Calculated properties

tetragonal TaMoN (P4/nmm)
functional: HSE06 hybrid DFT
cell volume V (Z = 2): 73.05 Å³
volume per atom: 12.18 Å³

bixbyite indium(III) oxide
functional: revTPSS
cell volume V (Z = 16): 1062 Å³

tetragonal Na₄HgTl₃ (P4̄m2)
functional: r2SCAN meta-GGA
cell volume V: 203.8 Å³
number of formula units Z: 1

CoPt12Ni3 (P4/mmm)
functional: MACE-MPA-0 (machine-learned potential)
cell volume V: 234.2 Å³
number of atoms in the cell: 16